DFT results

RbLiWO4 (I-4), (100) surface, 14.4 Å film by HSE -> surface ionisation energy 7.84 eV
LiBaBS3 (P21/c), conduction-band electrons by r²SCAN + SOC -> thermopower at 600 K for a doping level of 1e+18 cm⁻³ -556 μV K⁻¹, thermopower at 600 K for a doping level of 1e+19 cm⁻³ -359 μV K⁻¹, thermopower at 600 K for a doping level of 1e+20 cm⁻³ -174 μV K⁻¹, thermopower at 600 K for a doping level of 1e+21 cm⁻³ -63 μV K⁻¹
low quartz (silicon dioxide), complex formed by Si-site C and Si-site Sn by HSE (remark: shallow levels aren't counted) -> highest thermodynamically stable charge state 1 e
Bi4CoS7 (C2/m) by r²SCAN -> hole effective mass at 6 degrees from the crystallographic a direction 0.51 m_e, hole effective mass along b 1.5 m_e, hole effective mass at 6° from the c* axis 2.0 m_e
La3MnInS7 (P63) by r²SCAN and HSE06 (remark: signs depend on the cell's orientation) -> d14 coefficient -1.1 pC/N, d15 coefficient 0.2 pC/N, d31 coefficient 11.7 pC/N, d33 coefficient -38.5 pC/N
Sr2IrGa2 (C2/m) by r²SCAN -> elastic tensor component C44 28.0 GPa, elastic tensor component C55 26.6 GPa, elastic tensor component C66 21.1 GPa, elastic tensor component C15 0.5 GPa, elastic tensor component C25 8.6 GPa, elastic tensor component C35 0.1 GPa
LaSAt (R-3m), neutral At vacancy, 24-atom cell by TASK -> M_tot per cell 0.999 μB, maximum spin magnetic moment on a single atom 0.097 μB
Bi3Mn4O12(NO3) (P312) by r²SCAN+U+rVV10 -> size of the spin moment per manganese atom with spin-orbit interaction included 2.54 μB
Li2Ag2ZnF6 (C2/m) by r²SCAN -> calculated E_gap 2.32 eV
trigonal trimagnesium diantimonide by r²SCAN+rVV10 -> Mg–Sb nearest-neighbor distance 2.81 Å
Im-3m Li(111) on P-31c Ti6O(0001) by r²SCAN+rVV10 -> work of interfacial separation 2.13 J m-2, smallest cross-interface atomic separation 1.92 Å, ΔΦ (Li relative to Ti6O) -1.24 eV
Ba2Ho(BO3)2Cl (P21/m), B-site Si, site 2e at 0.62 0.25 0.27 by r²SCAN with HSE06 band edges -> number of unpaired electrons (q = +1) 0.00, number of unpaired electrons (q = 0) 1, number of unpaired electrons (q = -1) 0.00
TiCrGe (Pnma) by r²SCAN -> rigidity modulus 80 GPa, Young's modulus 195 GPa
BaBi2O4 (C2/m), O-site N, site 4i at 0.08 0 0.17 by r²SCAN+rVV10 with HSE06 band edges -> zero-phonon transition energy for electron capture by the q = 0 defect 2.37 eV, Franck-Condon shift dFC for capture of an electron by a center of charge 0 0.70 eV, average phonon energy for electron capture in charge state 0 40 meV, Huang–Rhys factor (lower bound) for electron capture in the 0 charge state 17.6, classical activation energy for non-radiative electron capture by a centre of charge 0 1.00 eV, luminescence peak if a centre of charge 0 captures an electron radiatively 1.67 eV
Au3CuAg2 (C2/m), +3% uniaxial strain along [010] by HSE -> calculated E_gap 0.00 eV
Pd6NiBi (P4/mmm), +1% uniaxial strain along [001] by GGA-PBEsol (remark: doubtful) -> magnetocrystalline anisotropy K per atom (K > 0 for an easy axis) -0.057 meV/atom
SrRuVO6 (P3) by r²SCAN -> root mean square atomic displacement (O, ∥ c, 298 K) 0.103 Å, rms vibrational amplitude of oxygen in a direction perpendicular to c at 298 K 0.094 Å
Ca6Cr2N6H (R-3) by r²SCAN -> CBM effective mass 3.50 m_e
Sc2Ga3Al (P63/mmc) by r²SCAN -> mean atomic volume 17.3 Å3/atom
Ta5Si3 on Si(111), with segregated Ba by r²SCAN with HSE06 band edges (remark: this method failed its lab check) -> n-SBH 0.22 eV, p-SBH 0.90 eV
Hf2CuGe4 (Cmcm) by r²SCAN -> elastic tensor component C11 224 GPa, elastic tensor component C12 83.2 GPa, elastic tensor component C13 85.8 GPa, elastic tensor component C22 181 GPa, elastic tensor component C23 86.2 GPa, elastic tensor component C33 233 GPa
Y2Ni4Zn5 (Fmmm) by r²SCAN -> imaginary part of the dielectric constant due to interband transitions at 0.5 eV 92, imaginary part of the dielectric constant due to interband transitions at 0.75 eV 44, imaginary part of the dielectric constant due to interband transitions at 1 eV 28, imaginary part of the dielectric constant due to interband transitions at 1.25 eV 28, imaginary part of the dielectric constant due to interband transitions at 1.5 eV 21, imaginary part of the dielectric constant due to interband transitions at 2 eV 15
Ge2Sb4Se3Te5 (R3m), Sb-site Sn (site 1 of 4), 25% Sn by HSE -> calculated energy gap between occupied and unoccupied states 0.000 eV
In2Cu2BiSb (P-4m2) by HSE (remark: doubtful: the k-mesh, or the interpolation on it, may be too coarse) -> electronic density of states near the Fermi level (within about 0.2 eV) 0.381 states/eV per atom